DFT results

r2SCAN+U gives O4PbV [I41/a] a unit cell volume (Z = 4) of 300.2 Å³.

DFT (LDA) gives LaMnRuSi2 [I-4m2] (remark: doubtful) a unit-cell volume of 165.8 Å³ and a number of formula units Z of 2.

DFT-PBEsol gives Cu2STe3Y2 [Cm] a cell volume of 393.5 Å³ and a number of formula units Z of 2.

DFT-PBEsol gives InGa2AsSb2 [Cm] a conventional cell volume (12 atoms) of 340.1 Å³ and a volume per atom of 28.35 Å³.

DFT-PBE gives BiO6Sn2Ta [R-3] a cell volume V (hexagonal axes) of 458.0 Å³ and a number of formula units Z of 3.

DFT-r2SCAN gives Mo2NbV [Fm-3m] a cell volume (Z = 4) of 248.0 Å³.

GFN1-xTB (tight binding) gives body-centered cubic Si [Im-3m] a unit-cell volume of 33.51 Å³, a number of atoms in the cell of 2 and a volume per atom of 16.75 Å³.

DFT-r2SCAN gives Pb2Mg3SnS6 [P3m1] a volume of the conventional unit cell (Z = 1) of 260.2 Å³ and a volume per atom of 21.68 Å³.

PBE+U gives EuGeRh6Si3 [P-6m2] a volume of the conventional unit cell of 167.6 Å³, a number of formula units Z of 1 and a volume per atom of 15.24 Å³.

r2SCAN+rVV10 gives FeGa4N5 [Cmc21] a volume of the unit cell of 452.0 Å³, a number of atoms in the cell of 40 and a volume per atom of 11.30 Å³.

MACE-MPA-0 (machine-learned potential) gives Mg2O6SiSn [Cc] a unit cell volume of 480.0 Å³ and a number of atoms in the cell of 40.

r2SCAN+rVV10 predicts that C8H30N4O12P4 [P-1] has a unit-cell volume (58 atoms) of 444.9 Å³.

DFT-PBEsol predicts that NbSi4TiV2 [Pmmm] has a conventional cell volume of 109.4 Å³, a number of formula units Z of 1 and a volume per atom of 13.68 Å³.

DFT-r2SCAN predicts that AcRuH3 [Pm-3m] has a conventional cell volume (Z = 1) of 58.30 Å³.

WC gives Cs2SrZn2S4 [C2/m] a volume of the unit cell of 487.3 Å³, a number of formula units Z of 2 and a volume per atom of 27.07 Å³.

vdW-DF predicts that C2NbZr [P4/mmm] has a unit cell volume of 49.81 Å³ and a number of atoms in the cell of 4.

DFT-PBEsol gives ScHf2S4 [Cmmm] a unit cell volume (14 atoms) of 258.6 Å³ and a volume per atom of 18.47 Å³.

r2SCAN+rVV10 gives O8SrTl4V2 [P21] a unit cell volume of 555.0 Å³ and a number of formula units Z of 2.

r2SCAN+U gives F2O4V3 [P-1] a volume of the conventional unit cell (18 atoms) of 191.9 Å³.

DFT-r2SCAN predicts that ZnZr3 [Pmm2] has a volume of the unit cell of 84.14 Å³ and a number of atoms in the cell of 4.

DFT-r2SCAN gives Mo4Nb2PtRu [Pmmm] a cell volume V of 127.4 Å³ and a number of formula units Z of 1.

DFT (LDA) predicts that Br2ClSc [C2/m] has a unit cell volume of 430.1 Å³ and a number of formula units Z of 4.

DFT-PBEsol gives B3C3Gd [R3m] a cell volume (hexagonal axes, 21 atoms) of 205.0 Å³.

DFT (LDA) gives zinc-blende InP a volume of the conventional unit cell (Z = 4) of 200.9 Å³ and a volume per atom of 25.11 Å³.